DFT results

| Crystal | Space group | Method | Number of interstitial electrons per formula unit |
|---|---|---|---|
| CaNbRh | P4/nmm | r²SCAN+rVV10 | 0.07 |
| Sc5Ni2Si | I4/mcm | r2SCAN | 0.19 |
| Ba6Sr2Mg | No. 12 | r2SCAN | 0.21 |
| YSc6Zr | No. 187 | r2SCAN | 0.28 |
| Sc5Ge3 | No. 140 | r2SCAN | 0.31 |
| Rb6ScS4 | P63mc | r²SCAN+rVV10 | 0.24 |
| La12SnSi6 | Im-3 | r2SCAN | 0.66 |